According to r²SCAN, Zr2AuGa (space group Pmm2) has a volume of the unit cell (4 atoms) of 76.93 Å³. At the PBE level, Mg2HfGeO6 (space group R3) shows a volume of the conventional unit cell (hexagonal axes, Z = 3) of 327.4 Å³ and a volume per atom of 10.91 Å³. According to PBE, Ni2Cu9In9 (space group P2/m) has a unit cell volume of 339.8 Å³ and a number of formula units Z of 1. According to r2SCAN+D3(BJ), TeO2H2 (space group No. 123) (remark: doubtful: two programs disagree under rev-vdW-DF2) has a unit-cell volume (5 atoms) of 106.9 Å³. According to PBE, ordered Sn0.1Si0.4Ge0.5 (space group No. 119) has a cell volume V (20 atoms) of 467.4 Å³. According to r2SCAN+rVV10, WHgSe2 (space group No. 187) has a volume of the conventional unit cell of 90.16 Å³ and a number of formula units Z of 1. According to PBEsol, YAsO3 (space group No. 160) has a unit cell volume (hexagonal axes) of 257.2 Å³ and a number of atoms in the cell of 15. At the r2SCAN+rVV10 level, C9H14ClNO4 (space group No. 2) shows a conventional cell volume of 509.2 Å³ and a number of formula units Z of 2.